Calculated properties

formula  space group  method  result
AgIn₄Sn₄  No. 121  r²SCAN  unit-cell volume 491.6 Å³; number of atoms in the cell 18
Li₃Fe₂O₅  No. 12  r2SCAN+U  unit-cell volume (Z = 2) 171.8 Å³
FeNi₇  No. 187  LDA  unit-cell volume 81.15 Å³; number of formula units Z 1
Cu₆AlGe  No. 123  PET-OMat-S (machine-learned potential)  unit-cell volume (Z = 1) 100.6 Å³; volume per atom 12.58 Å³
Li₂ZnSiSe₂S₂  No. 5  optPBE-vdW  unit-cell volume (Z = 2) 344.4 Å³
spinel zirconium(IV) nitride  -  GGA-PBEsol  unit-cell volume 749.4 Å³; number of atoms in the cell 56; volume per atom 13.38 Å³
LuGaO₃  No. 140  GGA-PBE  unit-cell volume (20 atoms) 219.2 Å³
BaCaHfZrO₆  No. 82  r²SCAN  unit-cell volume 276.1 Å³; number of atoms in the cell 20; volume per atom 13.81 Å³
TiB  I41/amd  GGA-PBEsol  unit-cell volume (16 atoms) 165.8 Å³
Ba₂CaPt₄Sb₃  No. 115  r2SCAN+rVV10  unit-cell volume 243.6 Å³; number of atoms in the cell 10
MgSiPAs  No. 24  r2SCAN+D4+SOC  unit-cell volume 349.5 Å³; number of atoms in the cell 16
LiMgPdZn  F-43m  GGA-PBEsol  unit-cell volume 236.3 Å³; number of atoms in the cell 16; volume per atom 14.77 Å³
CoMo  No. 221  CHGNet 0.3.0 (machine-learned potential)  unit-cell volume 26.79 Å³; number of formula units Z 1
MgZnF₄  No. 65  SevenNet-0 (machine-learned potential)  unit-cell volume 141.3 Å³; number of formula units Z 2; volume per atom 11.78 Å³
LaZr3Si4  Pm  r²SCAN  unit-cell volume (8 atoms) 156.9 Å³
SnMoSe₄  No. 8  r2SCAN+rVV10  unit-cell volume (12 atoms) 280.4 Å³
RbIn₂GaI₄  No. 10  PET-OMat-S (machine-learned potential)  unit-cell volume 354.1 Å³; number of formula units Z 1; volume per atom 44.26 Å³
AgCu2PSe4  I-42m  PET-MAD-S 1.6 (machine-learned potential)  unit-cell volume 348.8 Å³; number of atoms in the cell 16; volume per atom 21.80 Å³
TmMn₂C₂  No. 70  GGA-PBE  unit-cell volume (Z = 8) 452.8 Å³
cesium tin(IV) iodide double perovskite  -  LDA  unit-cell volume (Z = 4) 1465 Å³
BaTiS₃ (barium titanium sulfide)  No. 38  MACE-MPA-0 (machine-learned potential)  unit-cell volume (10 atoms) 229.2 Å³
LiRh2Be2  P4/mbm  r²SCAN  unit-cell volume 107.7 Å³; number of atoms in the cell 10
Bi₇Te₄S₃  No. 160  r²SCAN  unit-cell volume (hexagonal axes, Z = 3) 1369 Å³; volume per atom 32.60 Å³
Sr2Tl3GaP4  Cm  HSE06  unit-cell volume 524.5 Å³; number of formula units Z 2